Simulation summary

[PET-MAD-S 1.6+D3(BJ) (machine-learned potential)] Ga5H9 (I4mm), at 1 GPa: volume per atom = 15.4 Å^3/atom
[DFT (r2SCAN)] AlCr4Se8 (F-43m, cubic): Vzz(Al) = 0.00 ×10²¹ V/m², Vzz(Cr) = -0.17 ×10²¹ V/m², asymmetry parameter of the electric field gradient at Cr = 0.00, Cr quadrupolar coupling constant CQ (absolute value) = 0.601 MHz, Cr NQR frequency ν_NQR (highest line) = 0.300 MHz
[DFT (r2SCAN)] As2Sc3 (P4/m, tetragonal): bare plasma frequency ωpl = 1.93 eV, vF,rms = 2.14 ×10⁵ m/s, ρλ = 30.1 ×10⁻¹⁶ Ω m², ωp,min = 1.39 eV, max. plasma freq. = 2.71 eV, ρ0λ along the best axis = 15.7 ×10⁻¹⁶ Ω m²
[hybrid DFT (HSE06)] CaN4Ta2 (Cmcm, orthorhombic): calculated Eg^dir = 1.65 eV, calculated band gap with SOC = 1.16 eV, calculated Eg^dir (with SOC) = 1.66 eV